Calculated properties

r2SCAN+rVV10 shifted to the HSE06 gap predicts that monoclinic CuZn(OH)3Cl in P21/m, no. 11 has a RI (long-wavelength limit) of 1.71, a high-frequency dielectric constant ε∞ of 2.94, a 589 nm refractive index of 1.74, a Δn (long-wavelength limit) of 0.040, a refractive-index anisotropy at 589 nm of 0.046 and an Abbe number of 43.
WC gives HfPdGa in P-6m2 (remark: doubtful) a ⟨vF⟩ of 4.492 10⁵ m/s.
r²SCAN gives In3GeO6 in Cmc21 a cell length a of 8.676 Å, a b-axis length of 10.66 Å and a lattice constant c of 5.595 Å.
r²SCAN predicts that tetragonal LaAu2In2 in P4/nmm, no. 129 has a ħω_p (intraband, unscreened) of 4.88 eV, a lowest unscreened intraband plasma energy over electric-field directions of 4.44 eV, a first (lowest) plasmon energy of 10.41 eV, a localised surface plasmon Q factor (−ε1/ε2) for 633 nm light of 0.53, a solar absorptance αs (opaque) of 39 % and a daylight transmittance of a 10 nm film of 36 %.
r2SCAN with HSE06 band edges gives an Au dopant on a Ga site in GaAs a ZPL (e⁻ capture at q = 0) of 0.90 eV, a relaxation energy for electron capture in charge state 0 of 0.17 eV, a mean phonon energy Eph for capture of an electron by the 0 charge state of 22 meV, a lower bound on the Huang–Rhys factor S for electron capture in charge state 0 of 7.6, a configuration-coordinate crossing-point barrier for electron capture by the 0 charge state of 0.79 eV and a PL band maximum ħω_max for radiative capture of a CBM electron in charge state 0 of 0.73 eV.
r²SCAN predicts that orthorhombic SbOF3 in P212121, no. 19 has a K/G of 1.45, a speed of longitudinal sound waves of 4.28 km s⁻¹, a S-wave velocity VS of 2.57 km s⁻¹, a mean sound velocity vm of 2.84 km s⁻¹, a θ_Debye of 358 K and an amorphous limit of the lattice thermal conductivity of 0.94 W/m-K.
r2SCAN+rVV10 gives rhombohedral BaSrAsBr in R3m, no. 160 a volume of 35.2 Å³/atom.
r2SCAN+U+rVV10 predicts that CdMn5Cl12 in C2/m has a volume of 23.2 Å³/atom.
r²SCAN gives orthorhombic HfNi5Pt6 in Cmmm, no. 65 a magnetic moment of 0.43 μB per atom.
r²SCAN gives tetragonal BaMn2SbP in I4mm, no. 107 a volume of 24.6 Å³/atom.
LDA gives tetragonal GeSi2 in I41/amd, no. 141 (pressurized to 1 GPa) a volume of 20.3 Å³/atom.
r2SCAN with HSE06 band edges predicts that a F dopant on a S site in orthorhombic SrAl2S4 in Fddd, no. 70 (32h site at (0.01, 0.35, 0.5), under the most favorable growth conditions for the defect) has a defect formation energy ΔHD,q (q = +1, EF = EV) of -1.54 eV, a defect formation energy ΔHD,q (q = 0, EF = EV) of 2.11 eV, a defect formation energy ΔHD,q (q = -1, EF = EV) of 5.35 eV, a defect formation energy ΔHD,q (q = -2, EF = EV) of 10.22 eV and a defect formation energy ΔHD,q (q = -3, EF = EV) of 15.05 eV.
r²SCAN predicts that tetragonal CsGaGe4Se10 in I-4, no. 82 has an ε∞ (r2SCAN) of 4.43.
r2SCAN with HSE06 band edges gives a Sr interstitial in cubic Sr2NF in Fd-3m, no. 227 (remark: further charges may be stable) a number of unpaired electrons (q = +2) of 0.00 and a number of unpaired electrons (q = +1) of 1.
r2SCAN+U predicts that Dy2Mo2O7 in I41/a has a K/G of 2.13, a speed of longitudinal sound waves of 6.51 km s⁻¹, a S-wave velocity VS of 3.50 km s⁻¹, a mean sound velocity vm of 3.91 km s⁻¹, a θ_Debye of 503 K and an amorphous limit of the lattice thermal conductivity of 1.4 W/m-K.
r2SCAN+U predicts that the (100) surface plane of marokite (CaMn2O4) (Ca-terminated, with O and Mn2O3 beneath, from the bulk band edges) has a surface electron affinity χ of 1.17 eV.
r²SCAN gives tetragonal Au4InBiSb2 in I4/mmm, no. 139 a volume of 23.6 Å³/atom.
r²SCAN gives rhombohedral ZrSnO3 in R3m, no. 160 a formation energy per atom of -2.66 eV/atom.
r²SCAN predicts that monoclinic TbDySi2O7 in C2, no. 5 has a mean atoms-in-molecules (AIM) basin volume for Tb of 14.5 Å³, a mean atoms-in-molecules (AIM) basin volume for Dy of 14.1 Å³, a mean atoms-in-molecules (AIM) basin volume for Si of 2.8 Å³ and a mean atoms-in-molecules (AIM) basin volume for O of 15.7 Å³.
r2SCAN+rVV10 with HSE06 band edges predicts that a tetragonal Cs2HgO2(001)/tetragonal SnF4(001) heterostructure has a hole barrier from Cs2HgO2 into SnF4 of 4.78 eV and an electron barrier from SnF4 into Cs2HgO2 of 2.65 eV.
r²SCAN predicts that tetragonal Hf2Al3 in P4/m, no. 83 has a mean Bader charge on hafnium atoms of 0.69 e and a mean Bader charge on aluminum atoms of -0.46 e.
r²SCAN predicts that hexagonal EuIn2 in P63/mmc, no. 194 has a mean imaginary dielectric constant ε₂ due to interband transitions at wavelengths of 800 to 2500 nm of 19.
r²SCAN gives tetragonal YNbSn in P4/nmm, no. 129 an interband part of Im ε(ω) at a photon energy of 3 eV of 13 and an interband part of Im ε(ω) at a photon energy of 5 eV of 6.5.
r2SCAN+rVV10 gives monoclinic Mg2In2Se5 in Pm, no. 6 a volume of 25.7 Å³/atom.